DFT results

At the PBEsol+DMFT level, PrNi5 in P6/mmm (+1.6% biaxial strain in the (0001) plane) shows an electronic heat capacity coefficient of 37.662 mJ/(mol K²). In experiments on unstrained PrNi5 (hexagonal, P6/mmm), the Sommerfeld coefficient is 40.02 mJ/(mol K²).
According to PBEsol+DMFT, Ti9InGa2N3 in P-3m1 has an electronic heat capacity coefficient of 41.96 mJ/(mol K²).
At the PBEsol+DMFT level, Sc6Co3AsP2 in C2 shows an electronic heat capacity coefficient of 30.37 mJ/(mol K²).
According to PBEsol+DMFT, Nb2Pd in I4/mcm (-2.4% biaxial strain in the (001) plane) has an electronic heat capacity coefficient of 10.320 mJ/(mol K²).
According to PBEsol+DMFT, RhPt3 in P4/mmm has an electronic heat capacity coefficient of 21.972 mJ/(mol K²).
According to PBEsol+DMFT, Mo2ZnO4 in Fd-3m (+1.5% uniaxial strain along [110]) (remark: doubtful: the k-mesh, or the interpolation on it, may be too coarse) has an electronic heat capacity coefficient of 6.678 mJ/(mol K²).
At the PBEsol+DMFT level, FeMg6Ge2 in P-62m (-4.5% biaxial strain in the (11-20) plane, other dimensions held) shows an electronic heat capacity coefficient of 107.28 mJ/(mol K²).
According to PBEsol+DMFT, Zr4Co3Ga in P4/mmm has an electronic heat capacity coefficient of 30.832 mJ/(mol K²).
At the PBEsol+DMFT level, MnFe3Co in Imm2 shows an electronic heat capacity coefficient of 38.130 mJ/(mol K²).
According to PBEsol+DMFT, the (001) face of NiGe in P4/nmm (9.6 Å film) has an electronic heat capacity coefficient of 4.026 mJ/(mol K²).
At the PBEsol+DMFT level, NbS in P-6m2 (+1% biaxial strain in the (10-10) plane) shows an electronic heat capacity coefficient of 3.758 mJ/(mol K²).
At the PBEsol+DMFT level, HfTa2Fe3 in P4/mmm shows an electronic heat capacity coefficient of 38.850 mJ/(mol K²).